Task: estimate the DFT-r2SCAN result for Na₂PdC₂ in #164.
Answer: slope of Eg(T) at 300 K from lattice expansion alone -0.06 meV/K, thermal-expansion term of the zero-point band-gap renormalisation 2 meV and thermal expansion contribution to the band gap renormalization at 300 K (including zero-point expansion) -11 meV

Q: What does DFT-r2SCAN give for MgHg2CdS4 in I-42m?
A: The slope of Eg(T) at 300 K from lattice expansion alone is -0.03 meV/K, the thermal-expansion term of the zero-point band-gap renormalisation is -12 meV and the thermal expansion contribution to the band gap renormalization at 300 K (including zero-point expansion) is -16 meV.